First-principles data

Q: What does PET-OMat-S (machine-learned potential) give for K3TaO8 (space group I-42m)?
A: The conventional cell volume (24 atoms) is 383.2 Å³.

Task: estimate the r2SCAN result for MgPd2Ag (space group I4/mmm).
Answer: conventional cell volume 252.8 Å³, number of atoms in the cell 16 and volume per atom 15.80 Å³

Task: estimate the r2SCAN result for monoclinic As1 In4 N2 P1 (space group Pm).
Answer: conventional cell volume (Z = 1) 167.4 Å³

Task: estimate the r2SCAN result for monoclinic Al1 Au2 Ca2 (space group C2/c).
Answer: conventional cell volume (20 atoms) 466.0 Å³

Task: estimate the r2SCAN+U result for orthorhombic F11 Pu2 Y1 (space group Ibam).
Answer: conventional cell volume (Z = 4) 928.5 Å³

Q: What does HSE06 give for trigonal Sb2 Te1 Y3 (space group P-3m1)?
A: The conventional cell volume (6 atoms) is 176.7 Å³.

Task: estimate the r2SCAN+U result for MnCr2SbO8 (space group Cmmm).
Answer: conventional cell volume (Z = 2) 241.7 Å³ and volume per atom 10.07 Å³

Task: estimate the r2SCAN result for tetragonal B2 N3 Ni2 Zr3 (space group I4/mmm).
Answer: conventional cell volume (Z = 2) 212.6 Å³

Task: estimate the PBEsol result for orthorhombic Al1 Nb1 O4 (space group Cmmm).
Answer: conventional cell volume 124.0 Å³, number of formula units Z 2 and volume per atom 10.33 Å³

Task: estimate the PET-OMat-S (machine-learned potential) result for Cr4Cd2CAs (space group P-3m1) (remark: not the ground state; doubtful: it relaxed to a cell whose proportions differ from the given one's by over 8%).
Answer: conventional cell volume 120.2 Å³ and number of atoms in the cell 8

Task: estimate the r2SCAN result for orthorhombic Ca1 In7 Sn1 (space group Fmm2).
Answer: conventional cell volume 956.5 Å³ and number of formula units Z 4

Q: What does PBE give for tetragonal Ir2 Sc1 Ta1 (space group I4/mmm)?
A: The conventional cell volume is 132.1 Å³, the number of atoms in the cell is 8 and the volume per atom is 16.51 Å³.

Q: What does r2SCAN give for CrNi2Ir (space group P3121)?
A: The conventional cell volume (12 atoms) is 144.1 Å³ and the volume per atom is 12.01 Å³.

Task: estimate the r2SCAN result for tetragonal Ba1 Mo3 N2 O3 (space group P-4m2).
Answer: conventional cell volume 336.4 Å³ and number of atoms in the cell 27

Task: estimate the r2SCAN+U result for 9R-CsNiF3.
Answer: conventional cell volume (hexagonal axes) 729.9 Å³, number of formula units Z 9 and volume per atom 16.22 Å³

Q: What does HSE06 give for hexagonal Ga1 Hf4 N2 Zn1 (space group P-6m2)?
A: The conventional cell volume (Z = 1) is 124.5 Å³.